compound; theory; remark; result; lab value
Pn-3m SiC2N4(100) on Cmcm InI(010); r2SCAN+rVV10 with HSE06 band edges; -; "valence offset (film less substrate) -2.08 eV; conduction offset (film less substrate) 2.07 eV"; -
hexagonal scandium oxysulfide (0001) on top of tetragonal lutetium orthovanadate (100); r2SCAN+rVV10 with HSE06 band edges; -; "valence offset (film less substrate) 1.99 eV; conduction offset (film less substrate) 0.82 eV"; -
I4/mmm Ca4Sb2O(001) on P4/ncc Sr3SiO5(101); r2SCAN+rVV10 with HSE06 band edges; -; "valence offset (film less substrate) 3.03 eV; conduction offset (film less substrate) -1.22 eV"; -
tetragonal calcium molybdate (001) on top of fergusonite gadolinium niobate (010); r2SCAN+rVV10 with HSE06 band edges; 4f levels left out; "valence offset (film less substrate) -0.430 eV; conduction offset (film less substrate) -0.798 eV"; -
tetragonal copper indium diselenide (110) on top of cubic gallium arsenide (110); r2SCAN+rVV10; -; valence offset (film less substrate) 0.10 eV; -
rhombohedral GST124(0001) on top of monoclinic indium germanate (010); r2SCAN+rVV10 with HSE06 band edges; -; "valence offset (film less substrate) 2.78 eV; conduction offset (film less substrate) -0.868 eV"; -
vacancy-ordered double perovskite cesium zirconium chloride (111) on top of hexagonal lithium phosphide (0001); r2SCAN+rVV10 with HSE06 band edges; -; "valence offset (film less substrate) -4.18 eV; conduction offset (film less substrate) -0.543 eV"; -
rhombohedral alumina(01-12) on top of tetragonal copper indium diselenide (101); r2SCAN+rVV10 with HSE06 band edges; -; "valence offset (film less substrate) -3.58 eV; conduction offset (film less substrate) 3.87 eV"; -
rhombohedral sodium bifluoride (11-20) on top of rhombohedral SrNiF6(11-20); r2SCAN+rVV10 with HSE06 band edges; -; "valence offset (film less substrate) 0.602 eV; conduction offset (film less substrate) 6.18 eV"; -
Fm-3m BaS(100) on P-3m1 Ag2BaS2(0001); r2SCAN+rVV10 with HSE06 band edges; -; "valence offset (film less substrate) -0.401 eV; conduction offset (film less substrate) 0.678 eV"; -
orthorhombic SrGd2O4(100) on top of rhombohedral barium hexafluoronickelate(IV) (11-20); r2SCAN+rVV10 with HSE06 band edges; 4f levels left out; "valence offset (film less substrate) 2.83 eV; conduction offset (film less substrate) 3.93 eV"; -
cubic gallium phosphide (100) on top of cubic aluminum phosphide (100), coincidence cell 2; r2SCAN+rVV10 with HSE06 band edges; -; valence offset (film less substrate) 0.67 eV; the interface of AlP with GaP (zincblende): valence band offset = 0.55 eV (GaP's edge is the higher)